With HSE06+SOC, we obtain for electrons in Sr4Hf3ZrO12 in P-1 a maximum power factor per unit relaxation time (PF/τ) for Seebeck magnitudes ≥ 100 μV/K at 300 K of 8.8 ×10¹⁰ W/(m K² s).

Calculations on holes in PtSeO3 in P21/m with HSE06+SOC yield a maximum power factor divided by relaxation time at 300 K of 14 ×10¹⁰ W/(m K² s), a maximum power factor divided by relaxation time at 600 K of 28 ×10¹⁰ W/(m K² s) and a maximum power factor divided by relaxation time at 900 K of 31 ×10¹⁰ W/(m K² s).

With r²SCAN+SOC, we obtain for holes in palladium diarsenide in Pa-3 (remark: The undoped crystal's own electrons and holes change the coefficient by 10 μV/K or more up to 10²¹ per cm³ at 300 K, up to 10²¹ at 600 K and up to 10²¹ at 900 K, and the second set's often at heavier doping and lower temperature too. Those values hang on the overlap, and on giving electrons and holes the same relaxation time. r2SCAN can close a real gap. HSE06 gives these bands no gap) a maximum power factor divided by relaxation time at 300 K of 10 ×10¹⁰ W/(m K² s), a maximum power factor divided by relaxation time at 600 K of 33 ×10¹⁰ W/(m K² s) and a maximum power factor divided by relaxation time at 900 K of 45 ×10¹⁰ W/(m K² s).

Calculations on negative charge carriers (e⁻) in scheelite-type lutetium orthovanadate in I41/a with HSE06+SOC yield a maximum power factor divided by relaxation time at 300 K of 6.9 ×10¹⁰ W/(m K² s), a maximum power factor divided by relaxation time at 600 K of 20 ×10¹⁰ W/(m K² s) and a maximum power factor divided by relaxation time at 900 K of 27 ×10¹⁰ W/(m K² s).

Calculations on negative charge carriers (e⁻) in Y3BiO6 in R-3 with HSE06+SOC (remark: The electrons are so heavy that they may hop rather than move in bands, which the calculation assumes) yield a maximum power factor divided by relaxation time at 300 K of 6.6 ×10¹⁰ W/(m K² s), a maximum power factor divided by relaxation time at 600 K of 4.9 ×10¹⁰ W/(m K² s) and a maximum power factor divided by relaxation time at 900 K of 3.6 ×10¹⁰ W/(m K² s).

With r²SCAN+SOC, we obtain for negative charge carriers (e⁻) in barium orthoborate in R-3c a maximum power factor divided by relaxation time at 300 K of 20 ×10¹⁰ W/(m K² s), a maximum power factor divided by relaxation time at 600 K of 39 ×10¹⁰ W/(m K² s) and a maximum power factor divided by relaxation time at 900 K of 49 ×10¹⁰ W/(m K² s).

Calculations on negative charge carriers (e⁻) in hexagonal magnesium boron nitride with r²SCAN+SOC yield a maximum power factor divided by relaxation time at 600 K of 7.1 ×10¹⁰ W/(m K² s) and a maximum power factor divided by relaxation time at 900 K of 12 ×10¹⁰ W/(m K² s).

Calculations on electrons in KBrF6 in R-3m with r²SCAN+SOC (remark: The electrons are so heavy that they may hop rather than move in bands, which the calculation assumes) yield a maximum power factor divided by relaxation time at 300 K of 16 ×10¹⁰ W/(m K² s), a maximum power factor divided by relaxation time at 600 K of 18 ×10¹⁰ W/(m K² s) and a maximum power factor divided by relaxation time at 900 K of 16 ×10¹⁰ W/(m K² s).

With r²SCAN+SOC, we obtain for holes in MgTiN2 in R-3m (remark: The undoped crystal's own electrons and holes change the coefficient by 10 μV/K or more up to 10¹⁸ per cm³ at 600 K and up to 10¹⁹ at 900 K, and the second set's often at heavier doping and lower temperature too. Those values hang on the gap, and on giving electrons and holes the same relaxation time. r2SCAN usually makes a gap too narrow. HSE06 gives these bands a gap of 1.27 eV) a maximum power factor per unit relaxation time (PF/τ) for Seebeck magnitudes ≥ 100 μV/K at 300 K of 8.5 ×10¹⁰ W/(m K² s).

With HSE06+SOC, we obtain for negative charge carriers (e⁻) in HZO in P-4m2 a maximum power factor divided by relaxation time at 300 K of 12 ×10¹⁰ W/(m K² s), a maximum power factor divided by relaxation time at 600 K of 33 ×10¹⁰ W/(m K² s) and a maximum power factor divided by relaxation time at 900 K of 50 ×10¹⁰ W/(m K² s).

Calculations on holes in TbSb in Fm-3m with hybrid DFT (HSE06) yield a maximum power factor divided by relaxation time at 300 K of 0.18 ×10¹⁰ W/(m K² s), a maximum power factor divided by relaxation time at 600 K of 0.80 ×10¹⁰ W/(m K² s) and a maximum power factor divided by relaxation time at 900 K of 1.8 ×10¹⁰ W/(m K² s).

With HSE06+SOC, we obtain for electrons in ZnSb2O6 in P42/mnm a maximum power factor divided by relaxation time at 300 K of 2.1 ×10¹⁰ W/(m K² s), a maximum power factor divided by relaxation time at 600 K of 5.9 ×10¹⁰ W/(m K² s) and a maximum power factor divided by relaxation time at 900 K of 11 ×10¹⁰ W/(m K² s).

Calculations on holes in Na3Bi in Fm-3m with r²SCAN+SOC (remark: The undoped crystal's own electrons and holes change the coefficient by 10 μV/K or more up to 10¹⁹ per cm³ at 300 K, up to 10²⁰ at 600 K and up to 10²⁰ at 900 K, and the second set's often at heavier doping and lower temperature too. Those values, of which some even have their sign reversed, hang on the gap, and on giving electrons and holes the same relaxation time. r2SCAN can close a real gap. HSE06 gives these bands no gap) yield a maximum power factor per unit relaxation time (PF/τ) for Seebeck magnitudes ≥ 100 μV/K at 300 K of 6.5 ×10¹⁰ W/(m K² s) and a maximum power factor per unit relaxation time (PF/τ) for Seebeck magnitudes ≥ 100 μV/K at 600 K of 25 ×10¹⁰ W/(m K² s).

With HSE06+SOC, we obtain for holes in barium diselenite in P21/c (remark: The holes are so heavy that they may hop rather than move in bands, which the calculation assumes) a maximum power factor divided by relaxation time at 300 K of 10 ×10¹⁰ W/(m K² s), a maximum power factor divided by relaxation time at 600 K of 18 ×10¹⁰ W/(m K² s) and a maximum power factor divided by relaxation time at 900 K of 23 ×10¹⁰ W/(m K² s).

Calculations on holes in half-Heusler NbIrSn with HSE06+SOC yield a maximum power factor divided by relaxation time at 300 K of 32 ×10¹⁰ W/(m K² s), a maximum power factor divided by relaxation time at 600 K of 98 ×10¹⁰ W/(m K² s) and a maximum power factor divided by relaxation time at 900 K of 150 ×10¹⁰ W/(m K² s).

Calculations on negative charge carriers (e⁻) in WSb2O6 in P-1 with r²SCAN+SOC yield a maximum power factor divided by relaxation time at 300 K of 6.5 ×10¹⁰ W/(m K² s), a maximum power factor divided by relaxation time at 600 K of 12 ×10¹⁰ W/(m K² s) and a maximum power factor divided by relaxation time at 900 K of 17 ×10¹⁰ W/(m K² s).